Simulation summary

1. Ag2CdSnSTe3 [Cm]: GW (G₀W₀@r2SCAN) calculated electronic band gap 0.49 eV
2. CH₃F₂NOS [P1̄], at 0.5 gigapascals: rVV10 (remark: doubtful: two programs disagree under rVV10) m_h* (harmonic average over directions) 5.235 m_e
3. BaBeTh₂N₄ [Cmcm]: DFT (r2SCAN) distance to the convex hull 7 meV atom⁻¹, E_coh per atom 6.12 eV atom⁻¹, mass density 8.31 g/cm³, formation energy per atom including spin-orbit coupling -1.515 eV atom⁻¹
4. Pt₄Cu₂In₂B [I4/mmm]: DFT (r2SCAN) (remark: elastically unstable) elastic stiffness constant C11 178 GPa, elastic stiffness constant C12 241 GPa, elastic stiffness constant C13 152 GPa, elastic stiffness constant C33 215 GPa, elastic stiffness constant C44 19.2 GPa, elastic stiffness constant C66 39.8 GPa
5. La3Ga5HfO14 [P321]: DFT (r2SCAN) distance to the convex hull 2 meV atom⁻¹, E_coh per atom 6.02 eV atom⁻¹, mass density 6.30 g/cm³, formation energy per atom including spin-orbit coupling -2.889 eV atom⁻¹
6. ScRhAuSn [I-4m2]: RPA@r2SCAN enthalpy of formation -0.65 eV atom⁻¹
7. Sr2CuZnO4 [P4/mmm], -1% biaxial strain in the (001) plane: DFT (r2SCAN) V/N 15.6 Å³/atom
8. Sc₂AlN₃ [P3̄m1]: HSEsol calculated electronic band gap 1.31 eV
9. FeZrSbO6 [P312]: r2SCAN+U ratio of bulk modulus to shear modulus 1.99, longitudinal elastic wave velocity (v_l) 7.70 km s⁻¹, transverse speed of sound 4.22 km s⁻¹, average speed of sound 4.71 km s⁻¹, T_Debye 619 K, minimum lattice thermal conductivity κ_min 1.8 W m-1 K-1
10. thallium dichromate (Tl₂Cr₂O₇) [P1̄]: r2SCAN+SOC valence-band spin splitting 0.00 meV, spin-splitting coefficient α_VB 0.00 eV Å, spin splitting of the conduction band 0.00 meV, SOC-induced spin-splitting parameter α (conduction band) 0.00 eV Å
11. α-alumina [R3̄c], Ni interstitial: hybrid DFT (HSE06) no-phonon line energy for hole trapping by the defect in charge state +1 4.50 eV, Franck–Condon relaxation energy on hole trapping by the +1 charge state 1.50 eV, average phonon energy ⟨ħω⟩ for hole trapping at a defect of charge +1 83 meV, lower-bound Huang-Rhys factor for capture of a hole by the defect with charge +1 18.1, classical energy barrier for hole capture by multiphonon emission at charge +1 1.51 eV, photoluminescence peak energy for radiative recombination of a valence-band hole with the defect in charge state +1 3.00 eV
12. Sc₆RuTe₂ [P31m], substitutional Se impurity at the Te site, 1/6 substitution: optPBE-vdW N(E) within ~0.4 eV of E_F 0.968 states/eV per atom